Simulation summary

monoclinic TlTbP2Se6 [P21, monoclinic], at a temperature of 600 K by r2SCAN+rVV10 -> 50% thermal conductivity accumulation frequency at 100 nm grain size 22 1/cm, 90% thermal conductivity accumulation frequency at 100 nm grain size 61 1/cm
rhombohedral ytterbium oxychloride [R-3m, rhombohedral], at a temperature of 300 K by r2SCAN+rVV10 -> 50% thermal conductivity accumulation frequency at 100 nm grain size 82 1/cm, 90% thermal conductivity accumulation frequency at 100 nm grain size 146 1/cm
Ca2Ni3O8 [C2/m], at 600 K by r2SCAN+U -> 50% thermal conductivity accumulation frequency at 100 nm grain size 114 1/cm, 90% thermal conductivity accumulation frequency at 100 nm grain size 275 1/cm
tetragonal silver perrhenate [I41/a, tetragonal], at a temperature of 300 K by DFT-r2SCAN -> 50% thermal conductivity accumulation frequency at 100 nm grain size 52 1/cm, 90% thermal conductivity accumulation frequency at 100 nm grain size 343 1/cm
lepidocrocite (ferric oxyhydroxide) [Cmc21, orthorhombic], at a temperature of 600 K by r2SCAN+U+rVV10 -> 50% thermal conductivity accumulation frequency at 100 nm grain size 111 1/cm, 90% thermal conductivity accumulation frequency at 100 nm grain size 350 1/cm
tetragonal Sr2MnHfO6 [I4/m, tetragonal], at a temperature of 300 K by r2SCAN+U -> 50% thermal conductivity accumulation frequency at 100 nm grain size 154 1/cm, 90% thermal conductivity accumulation frequency at 100 nm grain size 394 1/cm
CuMnCr4S8 [F-43m], at 300 K by DFT-r2SCAN -> 50% thermal conductivity accumulation frequency at 100 nm grain size 75 1/cm, 90% thermal conductivity accumulation frequency at 100 nm grain size 167 1/cm
monoclinic SnTeSe4 [P2/m, monoclinic], at a temperature of 300 K by r2SCAN+rVV10 -> 50% thermal conductivity accumulation frequency at 100 nm grain size 45 1/cm, 90% thermal conductivity accumulation frequency at 100 nm grain size 120 1/cm
tetragonal ZnAl2GeN4 [I-42m, tetragonal], at a temperature of 600 K by DFT-r2SCAN -> 50% thermal conductivity accumulation frequency at 100 nm grain size 134 1/cm, 90% thermal conductivity accumulation frequency at 100 nm grain size 335 1/cm
ZnIn2Se2S2 [P1], at 600 K by r2SCAN+rVV10 -> 50% thermal conductivity accumulation frequency at 100 nm grain size 41 1/cm, 90% thermal conductivity accumulation frequency at 100 nm grain size 71 1/cm
monoclinic BaN [C2/m, monoclinic], at a temperature of 300 K by r2SCAN+rVV10 -> 50% thermal conductivity accumulation frequency at 100 nm grain size 49 1/cm
YCoO3 [Pnma], at 300 K by r2SCAN+U -> 50% thermal conductivity accumulation frequency at 100 nm grain size 108 1/cm, 90% thermal conductivity accumulation frequency at 100 nm grain size 299 1/cm